| compound | space group | functional | remark | total spin moment [μB/formula unit] |
|---|---|---|---|---|
| orthorhombic Rb4BaCaH8 | Pmna | r2SCAN meta-GGA | - | 0.00 |
| trigonal CaCdSbBr | P-3m1 | HSE06+D3 | - | 0.00 |
| orthorhombic InSnF3 | P212121 | optB86b-vdW | - | 0.00 |
| BiCuP2Se6 | R-3 | r²SCAN+rVV10 | - | 0.00 |
| hexagonal Ce3MnAlS7 | P63 | r2SCAN meta-GGA | - | 0.00 |
| orthorhombic Zn3B2VO8 | Pmc21 | PBE+U | another spin order may be lower | 0.99 |
| LiFeF4 | P-421m | r²SCAN+U | - | 0.00 |
| TaPd9In2 | P4/mmm | r2SCAN meta-GGA | - | 0.00 |
| orthorhombic PdSn4 | Ccce | r2SCAN meta-GGA | - | 0.00 |
| TiCo7 | P-6m2 | BLYP | doubtful | 7.98 |
| rhombohedral MgMnRh2 | R-3m | HSEsol | - | 0.00 |